First-principles data

Calculations on HoCoGa (Pnma) with DFT-r2SCAN yield an energy above hull of 19 meV/atom, a states at Fermi level of 0.61 per eV per atom, an unenhanced Sommerfeld coefficient of 4.29 mJ/(mol K²), a density of 9.18 g/cm³ and a net moment without 4f moments of 0.00 μB per formula unit.

Calculations on amorphous Sn37In31Si23Hf9 oxide with r2SCAN+rVV10 (remark: a learned potential made the glass) yield a vibrational entropy at 300 K of 2.31 k_B per atom and a zero-point energy of 74.7 meV/atom.

As measured, unstrained Pd (Fm-3m) has a Sommerfeld coefficient of 9.2 mJ/(mol K²) (low temperature). With PBEsol+DMFT, we obtain for Pd (Fm-3m) (+1.2% uniaxial strain along [110]) an electronic heat capacity coefficient γ of 6.740 mJ/(mol K²).

In experiments on MgAl2O4 (Fd-3m), the heat capacity is 116 J/(mol K) (300 K). Calculations on MgAl$_{2}$O$_{4}$ spinel with DFT-r2SCAN yield an isochoric heat capacity (50 K) of 3.5 J/(mol K), an isochoric heat capacity (100 K) of 22.4 J/(mol K), an isochoric heat capacity (200 K) of 77.7 J/(mol K), an isochoric heat capacity (298 K) of 114.8 J/(mol K), an isochoric heat capacity (600 K) of 155.4 J/(mol K) and an isochoric heat capacity (1000 K) of 167.3 J/(mol K).

Calculations on Ni$_{2}$Te$_{3}$ (R$\bar{3}$) with PBEsol+DMFT yield an electronic heat capacity coefficient γ of 7.250 mJ/(mol K²).

With DFT-r2SCAN, we obtain for BaZnInGa2 (Imm2) an energy above hull of 30 meV/atom, a cohesive energy of 2.76 eV/atom, a states at Fermi level of 0.38 per eV per atom, an unenhanced Sommerfeld coefficient of 4.50 mJ/(mol K²) and a density of 6.37 g/cm³.

Calculations on SrAl2Sb2 (R-3m) with r2SCAN+rVV10 yield a vibrational entropy (50 K) of 25.5 J/(mol K), a vibrational entropy (100 K) of 69.0 J/(mol K), a vibrational entropy (200 K) of 135.0 J/(mol K), a vibrational entropy (298 K) of 180.0 J/(mol K), a vibrational entropy (600 K) of 264.0 J/(mol K) and a vibrational entropy (1000 K) of 327.0 J/(mol K).

With DFT-r2SCAN, we obtain for CaLa$_{12}$Y$_{3}$ (P4/mmm) a cohesive energy of 3.86 eV/atom, a states at Fermi level of 0.68 per eV per atom, an unenhanced Sommerfeld coefficient of 25.6 mJ/(mol K²) and a density of 5.35 g/cm³.

With PBEsol+DMFT, we obtain for CoRhPt$_{4}$ (Cmmm) an electronic heat capacity coefficient γ of 68.46 mJ/(mol K²).

With r2SCAN+rVV10, harmonic, we obtain for TaTe$_{4}$ (P4/ncc) a ratio of the lowest phonon gap's upper edge to its lower (1 if there is no gap) by r2SCAN of 1, a zero-point energy by r2SCAN of 21.5 meV per atom and a vibrational entropy at 298 K by r2SCAN of 210.0 J/(mol K).

With r2SCAN+rVV10, we obtain for IrSbS$_{4}$ (C2/m) an isochoric heat capacity (50 K) of 23.4 J/(mol K), an isochoric heat capacity (100 K) of 64.2 J/(mol K), an isochoric heat capacity (200 K) of 114.6 J/(mol K), an isochoric heat capacity (298 K) of 132.0 J/(mol K), an isochoric heat capacity (600 K) of 145.2 J/(mol K) and an isochoric heat capacity (1000 K) of 148.2 J/(mol K).

Calculations on Ta$_{5}$Nb$_{6}$Sb (Immm) with DFT-r2SCAN yield an energy above hull of 86 meV/atom, a cohesive energy of 6.79 eV/atom, a states at Fermi level of 1.15 per eV per atom, an unenhanced Sommerfeld coefficient of 32.5 mJ/(mol K²), a density of 12.02 g/cm³ and a formation energy with spin-orbit coupling of -0.053 eV/atom.